First-principles data

- NpZn3 (space group Pm-3m): r2SCAN (remark: not the ground state) total spin moment 0.00 μB per formula unit
- Rb2PuO2Br4 (space group C2/m): HSE06 total spin moment 2.00 μB per formula unit
- Nb3Ni4Sb4 (space group P-43m): r2SCAN total spin moment 1.30 μB per formula unit
- CuMo3Se4 (space group P-1): r2SCAN+rVV10 total spin moment 0.00 μB per formula unit